compound  symmetry  theory  result
PbSe2Sn3Te2  Fmm2, orthorhombic  PET-OMat-S (machine-learned potential)  conventional cell volume 1020 Å³; number of atoms in the cell 32
face-centered cubic Cu  -  MEAM (force field)  conventional cell volume 47.18 Å³; number of atoms in the cell 4; volume per atom 11.79 Å³
Be2LaPt3  P6/mmm, hexagonal  r²SCAN  conventional cell volume (Z = 1) 93.84 Å³
Ag5Pd4  C2/m, monoclinic  PET-MAD-S 1.6 (machine-learned potential)  conventional cell volume (Z = 2) 291.8 Å³
chalcopyrite GaLiTe2  -  SCAN  conventional cell volume 477.6 Å³; number of formula units Z 4
PtRh2Sc3Sn3  P-62m, hexagonal  r²SCAN  conventional cell volume (Z = 1) 171.0 Å³
GaAlPSb  P3m1  WC  conventional cell volume 98.43 Å³; number of formula units Z 1; volume per atom 24.61 Å³
VPb2  P6222  MACE-MPA-0 (machine-learned potential)  conventional cell volume (9 atoms) 222.6 Å³
GeLa3Na3Sn2  Pmc2_1, orthorhombic  r²SCAN  conventional cell volume 527.2 Å³; number of atoms in the cell 18
Ge4S4SeSn2Te  Cm, monoclinic  GGA-PBEsol  conventional cell volume 536.9 Å³; number of atoms in the cell 24
AuScTe2  P-3m1, trigonal  r²SCAN+rVV10  conventional cell volume (Z = 1) 102.6 Å³; volume per atom 25.64 Å³
AlAs2Ga2Sb  Imm2, orthorhombic  PET-OMat-S (machine-learned potential)  conventional cell volume 309.8 Å³; number of atoms in the cell 12
Zr4CuGe  I422  r²SCAN  conventional cell volume 235.8 Å³; number of atoms in the cell 12; volume per atom 19.65 Å³
CuRu  P4/mmm, tetragonal  GGA-PBEsol  conventional cell volume 25.17 Å³; number of atoms in the cell 2; volume per atom 12.58 Å³
WAl  P4/nmm  PET-MAD-S 1.6 (machine-learned potential)  conventional cell volume (4 atoms) 61.57 Å³
BrCNaSr2  P4mm, tetragonal  PET-OMAD-S (machine-learned potential)  conventional cell volume (5 atoms) 151.2 Å³